DFT results

| formula | symmetry | theory | conventional cell volume [Å³] | number of formula units Z |
|---|---|---|---|---|
| tetragonal VRh | P4/mmm, no. 123 | PET-OMat-S (machine-learned potential) | 27.40 | 1 |